Simulation summary

Crystal & Symmetry & System & Method & Remark & Result \\
\hline
Cu3La3Sb4 & I-43d, #220 & - & r2SCAN & - & slope of Eg(T) at T = 300 K -0.22 meV/K; energy gap shift due to zero-point motion -29 meV; band-gap renormalisation ΔEg at T = 300 K -80 meV; band gap shift ΔEg at 300 K relative to 0 K -51 meV; mean optical dielectric constant 21.70 \\
Sr2LiSi3 & Fddd, #70 & - & r2SCAN & - & DOS at EF 0.080 per eV per atom \\
Sn2Ga3Fe5 & Cmcm, #63 & - & r2SCAN & - & magnetisation μ0M 0.90 T; spin polarization ratio at the Fermi level -42 % \\
SbH4Br & P4/nmm & - & vdW-DF-C09 & - & calculated band-gap energy 3.29 eV \\
ordered Sr2Sn0.5Ge0.5O4 & Cmmm, #65 & - & rigid-ion Morse (force field) & - & softest optical mode frequency at q = 0 (negative if unstable) 97.31 cm-1 \\
TiHf2Sr3O9 & P-3m1, #164 & - & r2SCAN & - & hole effective mass mh* in the (001) plane 2.0 m0; m*h,∥c 2.0 m0 \\
Al3Ga2La3 & Cmcm, #63 & - & r2SCAN & - & average Bader volume of La 25.9 Å^3; average Bader volume of Ga 31.1 Å^3; average Bader volume of Al 22.8 Å^3 \\
SiSe2 & I-42d & Si vacancy, in the growth that favours it most & r²SCAN+rVV10 with HSE06 band edges & further charges may be stable & E_f(q = 0, EF = E_VBM) 1.86 eV; E_f(q = -1, EF = E_VBM) 3.69 eV; E_f(q = -2, EF = E_VBM) 5.66 eV; E_f(q = -3, EF = E_VBM) 8.30 eV; E_f(q = -4, EF = E_VBM) 11.41 eV \\
Ba2NiCuZn6 & Fm-3m & - & r2SCAN & - & occupation n_5p per Ba atom 6.0; occupied Ba 5p band centre relative to EF -14.06 eV; occupation n_3d per Ni atom 9.1; occupied Ni 3d band centre relative to EF -2.17 eV; occupation n_3d per Cu atom 9.8; occupied Cu 3d band centre relative to EF -3.60 eV \\
Nb2Ta2Ti & C2/m, #12 & - & HSE06 & - & softest optical mode frequency at q = 0 (negative if unstable) 57.62 cm-1 \\
IrY2Si3 & P63/mmc, #194 & - & r2SCAN & - & average Bader volume of Y 14.9 Å^3; average Bader volume of Ir 26.9 Å^3; average Bader volume of Si 19.3 Å^3 \\
Ta2BaF11 & Ibam, #72 & - & r2SCAN & - & magnetisation μ0M 0.049 T; spin polarization ratio at the Fermi level 100 % \\